First-principles data

* ZrSrP₂O₈ (C2/m): PBE0+SOC conventional cell volume (Z = 2) 339.3 Å³
* Ga₄InMgSe₈ (F-43m): WC unit cell volume 1306 Å³, number of formula units Z 4
* Zr₂InN₂ (P4/nmm): r2SCAN unit-cell volume (Z = 2) 158.8 Å³
* HfSiC2 (P-4m2): r2SCAN+rVV10 unit cell volume 51.94 Å³, number of formula units Z 1
* In₃Ni₂Lu₁₂ (I4/mmm): r2SCAN conventional cell volume 857.5 Å³, number of formula units Z 2
* ZnCdMg₂S₄ (R3m): PBEsol volume of the conventional unit cell (hexagonal axes) 533.1 Å³, number of formula units Z 3, volume per atom 22.21 Å³
* cadmoselite (cadmium(II) selenide): PET-MAD (a learned potential that was trained on r2SCAN), at its own relaxed structure and not DFT's cell volume V (4 atoms) 115.4 Å³
* Rb5CuO2(CO3) (Pmm2): r2SCAN unit cell volume 283.1 Å³, number of atoms in the cell 12, volume per atom 23.59 Å³
* SnNaS₂ (R-3m): r2SCAN+rVV10 unit-cell volume (hexagonal axes, Z = 3) 259.6 Å³
* Zr₃O (R-3m): PBEsol unit-cell volume (hexagonal axes) 632.5 Å³, number of formula units Z 9
* TaSc₂C₂Br (P6₃/mmc): r2SCAN volume of the unit cell 175.2 Å³, number of formula units Z 2
* B2 ruthenium monoaluminide: revPBE unit-cell volume 27.46 Å³, number of atoms in the cell 2
* In₄Fe₄Co₄Zr₃Hf (P-43m): r2SCAN cell volume V (16 atoms) 239.0 Å³, volume per atom 14.93 Å³
* Co₃NbSi₄ (R3): PET-OMat-S (machine-learned potential) conventional cell volume (hexagonal axes, Z = 3) 302.5 Å³
* Ge₅C (I-4m2): PBEsol volume of the conventional unit cell (12 atoms) 225.5 Å³
* half-Heusler SnCuMg: SCAN cell volume V (12 atoms) 232.2 Å³